Simulation summary

| crystal | space group | functional | direct absorption onset at α = 1 μm⁻¹ [eV] | theoretical offset of the absorption onset above the band gap [eV] | direct absorption onset at α = 10 μm⁻¹ [eV] | linear absorption coefficient (direct transitions, 589 nm) [per μm] | ideal PCE at 0.5 μm absorber thickness (direct transitions only) [%] |
|---|---|---|---|---|---|---|---|
| Cr$_2$SrRb$_2$O$_8$ | R$\bar{3}$m, #166 | r2SCAN shifted to the HSE06 gap | 4.54 | 0.18 | 4.58 | 0.00 | 0.0 |
| stannous sulfate | Pnma, #62 | r2SCAN+rVV10 shifted to the HSE06 gap | 5.51 | 0.24 | 5.83 | 0.00 | 0.0 |
| In$_2$GeF$_6$ | P$\bar{3}$m1, #164 | r2SCAN shifted to the HSE06 gap | 4.67 | 0.16 | 4.86 | 0.00 | 0.0 |
| C12H16N2O6S2 | P21/c | r2SCAN+rVV10 shifted to the HSE06 gap | 3.80 | 0.00 | 4.02 | 0.00 | 0.2 |
| ZnCl2 | P21/c | r2SCAN+rVV10 shifted to the HSE06 gap | 5.59 | 0.02 | 6.29 | 0.00 | 0.0 |
| La3AtO7 | Cmcm | r2SCAN shifted to the HSE06 gap | 2.99 | 0.09 | 3.69 | 0.00 | 4.4 |
| tartaric acid | P$\bar{1}$, #2 | r2SCAN+rVV10 shifted to the HSE06 gap | 5.86 | 0.07 | 6.03 | 0.00 | 0.0 |
| K3ZnFe2F9 | C2 | r2SCAN+U shifted to the HSE06 gap | 6.01 | 2.34 | 6.68 | 0.00 | 0.0 |
| Hg$_6$TlSe$_4$Br$_5$ | I4/m, #87 | r2SCAN+rVV10 shifted to the HSE06 gap | 3.12 | 0.51 | 3.40 | 0.00 | 3.3 |
| C$_{12}$H$_9$BrN$_2$ | P$\bar{1}$, #2 | r2SCAN+rVV10 shifted to the HSE06 gap | 3.02 | 0.07 | 3.11 | 0.00 | 4.4 |
| NiBrCl | Pmn2$_1$, #31 | r2SCAN+U+rVV10 shifted to the HSE06 gap | 3.91 | 0.31 | 4.11 | 0.00 | 0.2 |
| Sr3Y(BO3)3 | R-3 | r2SCAN shifted to the HSE06 gap | 7.09 | 0.66 | 7.55 | 0.00 | 0.0 |
| NpCaLi$_2$Cl$_8$ | P$\bar{1}$, #2 | r2SCAN+rVV10 shifted to the HSE06 gap | 3.79 | 0.28 | 5.58 | 0.00 | 0.3 |
| Si$_2$CN$_4$ | Aea2, #41 | r2SCAN shifted to the HSE06 gap | 6.00 | 0.23 | 6.26 | 0.00 | 0.0 |
| MnVO4·H2O | C2/c | r2SCAN+U shifted to the HSE06 gap | 3.42 | 0.32 | 4.26 | 0.00 | 1.7 |
| CH6N8O5 | P21/m | r2SCAN+rVV10 shifted to the HSE06 gap | 4.64 | 0.04 | 4.73 | 0.00 | 0.0 |
| CaHgCl2 | R-3m | r2SCAN+rVV10 shifted to the HSE06 gap | 3.87 | 0.33 | 3.87 | 0.00 | 0.1 |
| C$_{14}$H$_{18}$N$_4$O$_4$ | P2$_1$/c, #14 | r2SCAN+rVV10 shifted to the HSE06 gap | 4.92 | 0.04 | 5.32 | 0.00 | 0.0 |
| silica | Ama2, #40 | r2SCAN shifted to the HSE06 gap | 9.17 | 1.62 | 9.54 | 0.00 | 0.0 |
| PtYF$_7$ | P2$_1$/c, #14 | r2SCAN shifted to the HSE06 gap | 4.81 | 0.17 | 7.03 | 0.00 | 0.0 |
| Cs2AlBSe4 | C2 | r2SCAN+rVV10 shifted to the HSE06 gap | 4.17 | 0.51 | 4.71 | 0.00 | 0.0 |
| C8H8BrNO | P-1 | r2SCAN+rVV10 shifted to the HSE06 gap | 4.16 | 0.02 | 4.16 | 0.00 | 0.0 |
| Ga$_2$Zn$_2$O$_5$ | R3m, #160 | r2SCAN shifted to the HSE06 gap | 3.06 | 0.05 | 4.65 | 0.00 | 3.7 |
| TlSrNpBr6 | P-31c | r2SCAN+rVV10 shifted to the HSE06 gap | 4.67 | 0.90 | 4.93 | 0.00 | 0.0 |
| RbUBr5 | C2/c | r2SCAN+U shifted to the HSE06 gap | 3.73 | 0.53 | 4.15 | 0.00 | 0.6 |
| Cs2PdBr2Cl2 | Cmmm | r2SCAN+rVV10 shifted to the HSE06 gap | 3.89 | 0.98 | 4.27 | 0.00 | 0.6 |
| CuLuS$_2$ | Pnma, #62 | r2SCAN shifted to the HSE06 gap | 3.05 | 0.34 | 3.44 | 0.00 | 3.7 |
| GdCeO$_2$S | P3m1, #156 | r2SCAN shifted to the HSE06 gap | 2.79 | 0.05 | 2.84 | 0.00 | 6.7 |
| ScI$_2$Cl | C2/m, #12 | r2SCAN+rVV10 shifted to the HSE06 gap | 3.18 | 0.11 | 3.49 | 0.00 | 2.8 |
| TiPbLiF$_6$ | Cc, #9 | r2SCAN+U shifted to the HSE06 gap | 3.36 | 0.07 | 6.67 | 0.00 | 0.6 |
| Mg$_3$Na$_2$Cl$_8$ | R$\bar{3}$m, #166 | r2SCAN shifted to the HSE06 gap | 6.66 | 0.08 | 7.53 | 0.00 | 0.0 |
| CdLiK$_2$Br$_5$ | Cmc2$_1$, #36 | r2SCAN+rVV10 shifted to the HSE06 gap | 4.37 | 0.17 | 5.05 | 0.00 | 0.0 |